Simulation summary

crystal, symmetry, system, theory, remark, result
NaCdVO4, Cmcm, -, r²SCAN, -, C44 21.8 GPa; C55 23.7 GPa; C66 1.2 GPa
monoclinic In₃VO₇, P2₁/c, -, r2SCAN+U, -, ΔE_f -1.99 eV atom⁻¹
pyrite-type cadmium peroxide, -, -, MACE-MPA-0 (machine-learned potential), -, Voigt–Reuss–Hill shear modulus 30.80 GPa; Hill-averaged Young's modulus 84.46 GPa; elastic modulus C11 153.9 GPa; elastic modulus C12 86.72 GPa; elastic modulus C44 29.08 GPa; Poisson's ratio (Voigt–Reuss–Hill average) 0.371
tetragonal Cd₂Hg₅Te₇, I4̄m2, "v_Cd⁰, 28-atom host supercell, chemical potentials taken from the elemental phases", LDA, doubtful: it includes the strain energy of another functional's geometry, formation energy E_f 2.57 eV
Sr2Pd3AgSb4, P-4m2, -, r²SCAN, -, lightness (L*) 70; a* (CIELAB colour) 17; CIE b* 19; C*_ab 26
hexagonal SrAuBi, P6₃/mmc, -, r2SCAN+rVV10, -, bulk modulus K 50 GPa
monoclinic CuMgMn₃O₈, Cm, -, r2SCAN+U, without LO-TO splitting, maximum zone-center phonon frequency (no LO-TO splitting) 690 cm^-1
LiNbO3-type ZnGeO3, R3c, -, r2SCAN shifted to the HSE06 gap, -, refractive index for 589 nm light polarised normal to the c axis 2.01; refractive index n in the crystallographic c direction at λ = 589 nm 1.99
monoclinic La₄RhPt₂, C2/m, -, r²SCAN, -, Bader volume averaged over La sites 27.7 Å³; Bader volume averaged over Rh sites 29.7 Å³; Bader volume averaged over Pt sites 32.3 Å³
FeClF6, P21, -, r2SCAN+U+rVV10, -, mean combined spin moment of each Fe atom and the polarization it induces 5 Bohr magnetons
hexagonal Zr₃Ti₄, P6₃/m, -, r²SCAN, -, number of electrons per f.u. not assigned to any atom 0.04
Y8PTe4S3, R-3m, -, r2SCAN+rVV10, -, main component V_zz of the EFG tensor at S 0.57 ×10²¹ V/m²; η_Q(S) 0.72; magnitude of e²qQ/h at the S site 0.954 MHz; frequency of the uppermost S NQR line 0.517 MHz
orthorhombic platinum silicide, Pnma, "under biaxial strain of +3% in the (100) plane, other dimensions fixed", GGA-PBEsol, -, lowest zone-center optical phonon frequency (negative if imaginary) -30.30 cm^-1
amorphous Ge₅Se₇₈S₁₇, -, -, r2SCAN with HSE06's shift, a learned potential made the glass, refractive index at 1550 nm 2.480
hexagonal aluminum diboride (AlB₂), P6/mmm, -, r²SCAN, -, main component V_zz of the EFG tensor at Al 0.24 ×10²¹ V/m²; η_Q(Al) 0.00; magnitude of e²qQ/h at the Al site 0.836 MHz; frequency of the uppermost Al NQR line 0.251 MHz; main component V_zz of the EFG tensor at B 0.97 ×10²¹ V/m²; η_Q(B) 0.00
rhombohedral Sc₄MgRh₂Pd, R3̄m, -, r²SCAN, -, scandium 3d density of states at the Fermi energy per eV per scandium atom 0.59; rhodium 4d density of states at the Fermi energy per eV per rhodium atom 0.41; palladium 4d density of states at the Fermi energy per eV per palladium atom 0.26
cubic MgLu₃O, Pm3̄m, (111) in-plane biaxial strain of +2%, PET-OMAD-S (machine-learned potential), -, lowest zone-center optical phonon frequency (negative if imaginary) 89.22 cm^-1
cubic Ta₂CrMn, Fm3̄m, -, r²SCAN, -, shortest Ta–Cr bond length 2.66 Å; shortest Ta–Mn bond length 2.66 Å
CaZrS3, Pnma, at 300 K, r²SCAN, -, frequency at 50% cumulative lattice thermal conductivity 60 cm^-1; frequency at 90% cumulative lattice thermal conductivity 179 cm^-1
BaPbTeO6, P312, -, r2SCAN+D3(BJ), doubtful: it includes the strain energy of another functional's geometry, ΔE_f -1.73 eV atom⁻¹
rhombohedral CaAgSeBr, R3̄m, -, r2SCAN+rVV10, -, shortest Ag–Se bond length 2.74 Å; shortest Ca–Br bond length 2.90 Å
orthorhombic Y₃MgCu₂AgIn₂, Amm2, -, r²SCAN, -, N(E_F) 0.66 per eV per atom
orthorhombic La₃Cu, Cmcm, -, WC, -, density of electronic states g(E) within roughly 0.2 eV on either side of the Fermi level 1.190 states/eV per atom
WMo3Te6Se2, P-6m2, -, HSE06, -, computed bandgap 0.77 eV